First-principles data

Crystal	Space group	Case	Functional	Remark	Result
TiNi2As2	P-3m1	-	PET-OMat-S (machine-learned potential)	-	G_Hill 40.46 GPa; VRH-averaged elastic modulus E 110.2 GPa; C11 201.8 GPa; C12 94.89 GPa; C13 101.8 GPa; C33 195.2 GPa
C24H40N2O4	P-1	-	r2SCAN+rVV10	-	shortest H–N bond length 1.04 Å; shortest C–H bond length 1.08 Å; shortest C–O bond length 1.26 Å; C–C nearest-neighbor distance 1.39 Å
Cs2MnSe2	Ibam	-	r2SCAN+rVV10 and HSE06	-	static dielectric constant 7
Y3Ir	Cmcm	at 8 GPa	LDA (VWN)	-	DOS near EF (about ±0.2 eV) 1.072 states/eV per atom
Ba2BeSb2	Ibam	-	r2SCAN + SOC	-	energy separation of the spin-split valence bands 0.00 meV; linear-in-k valence-band spin-splitting parameter 0.00 eV Å; spin splitting of the conduction band 0.00 meV; k-linear conduction-band spin-splitting coefficient 0.00 eV Å
Ca4PdSn	C2/c	-	r²SCAN	-	atomic volume 31 Å3/atom
indium niobate	Pnc2	-	r²SCAN	signs depend on the cell's orientation	linear electro-optic coefficient r33 6.59 pm/V; linear electro-optic coefficient r42 6.22 pm/V; linear electro-optic coefficient r23 3.05 pm/V; linear electro-optic coefficient r13 2.79 pm/V; linear electro-optic coefficient r51 2.20 pm/V
BiInS	C2/m	-	r2SCAN+rVV10	without LO-TO splitting	highest optical phonon frequency at Γ 266 cm⁻¹
LaNiZn2	Cmcm	-	r²SCAN	-	real part of the dielectric function at 633 nm 3.3; ε2 at 633 nm 23
Ca2Rh3P3	Pmmn	-	r²SCAN	-	rigidity modulus 69.7 GPa; elastic modulus 178 GPa; Poisson's ratio ν 0.28; mass per unit volume 5.98 g/cm³; hydrostatic bulk modulus 133 GPa; A^U 0.17
Si3N4(10-10) (P31c)/Ba2NF(10-14) (R-3m) heterostructure	-	-	r2SCAN+rVV10 with HSE06 band edges	-	barrier height for holes going from the film to the substrate -1.25 eV; barrier height for electrons going from the substrate to the film 3.05 eV
olivine-type Mg2SnS4	-	S vacancy (V_S), site 8d at 0.17 0.5 0.24	r2SCAN with HSE06 band edges	further charges may be stable	charge-state transition level (2+/0) referenced to the VBM 1.07 eV; charge-state transition level (2+/0) under the CBM 2.17 eV